Simulation summary

alpha-ditantalum carbide in P3̄m1 by r²SCAN => conventional cell volume 41.41 Å³, number of formula units Z 1
ZnMo₂O₄ in C2/c by r²SCAN => conventional cell volume (Z = 8) 627.8 Å³, volume per atom 11.21 Å³
Ni3GeS4 in C2 by r²SCAN => conventional cell volume 273.4 Å³, number of formula units Z 2
Ta2PtNiCu2Al2 in P-4m2 by HSE06 => conventional cell volume 114.0 Å³, number of formula units Z 1
InGa5As3Sb3 in Cm by WC => conventional cell volume 647.8 Å³, number of atoms in the cell 24, volume per atom 26.99 Å³
Ti₃Te₄ in C2/m by PBEsol => conventional cell volume (14 atoms) 321.6 Å³
NbFeP in Pnma by PET-OMat-S (machine-learned potential) => conventional cell volume (12 atoms) 154.3 Å³
CoPb₂ in I4/mcm by r²SCAN => conventional cell volume (Z = 4) 247.8 Å³